DFT results

Within PBEsol, quasi-harmonic to first order, at constant pressure, with the electrons' part, if any, tetragonal ordered Sr0.5Ca0.5Tl7 (P4/mmm) is found to have a constant-pressure heat capacity at 300 K calculated with PBEsol of 216.0 J/(mol K).
Within PBEsol, quasi-harmonic to first order, at constant pressure, monoclinic elemental silicon (Si) (P2/m) is found to have a constant-pressure heat capacity at 300 K calculated with PBEsol of 20.2 J/(mol K). When Si (cubic, Fd-3m) is measured, the heat capacity is 19.7 J/(mol K) (300 K).
Within PBEsol, quasi-harmonic to first order, at constant pressure, cubic Ir3Nb (Pm-3m) is found to have a constant-pressure heat capacity at 300 K calculated with PBEsol of 97.2 J/(mol K).
Zr2B2C (R-3m) was studied in PBEsol, quasi-harmonic to first order, at constant pressure, with the electrons' part, if any, where its constant-pressure heat capacity at 300 K calculated with PBEsol equals 87.0 J/(mol K).
Within PBEsol, quasi-harmonic to first order, at constant pressure, tetragonal BiNPr2 (P4/nmm) is found to have a constant-pressure heat capacity at 300 K calculated with PBEsol of 93.2 J/(mol K).
tetragonal BaFOsP (P4/nmm) was studied in PBEsol, quasi-harmonic to first order, at constant pressure, where its constant-pressure heat capacity at 300 K calculated with PBEsol equals 92.0 J/(mol K).
Within PBEsol, quasi-harmonic to first order, at constant pressure, with the electrons' part, if any, BaAl4 (I4/mmm) is found to have a constant-pressure heat capacity at 300 K calculated with PBEsol of 118.0 J/(mol K).
orthorhombic NiSi2Th (Cmcm) was studied in PBEsol, quasi-harmonic to first order, at constant pressure, with the electrons' part, if any, where its constant-pressure heat capacity at 300 K calculated with PBEsol equals 91.6 J/(mol K).
Within PBEsol, quasi-harmonic to first order, at constant pressure, with the electrons' part, if any, tetragonal Au2BaSi2 (I4/mmm) is found to have a constant-pressure heat capacity at 300 K calculated with PBEsol of 124.0 J/(mol K).
Within PBEsol, quasi-harmonic to first order, at constant pressure, hexagonal AlB2Ti2 (P-6m2) is found to have a constant-pressure heat capacity at 300 K calculated with PBEsol of 90.0 J/(mol K).
Within PBEsol, quasi-harmonic to first order, at constant pressure, rhombohedral Pd3Te2Tl2 (R-3m) is found to have a constant-pressure heat capacity at 300 K calculated with PBEsol of 178.5 J/(mol K).
Within PBEsol, quasi-harmonic to first order, at constant pressure, with the electrons' part, if any, orthorhombic CsGaH4 (Pnma) is found to have a constant-pressure heat capacity at 300 K calculated with PBEsol of 95.4 J/(mol K).